Task: estimate the r²SCAN result for tetragonal Au3Cu4InSn4 (space group I-42m) (remark: doubtful).
Answer: energy of mixing from CuInSn and CuAuSn in the P42/mmc structure -2.633 meV/atom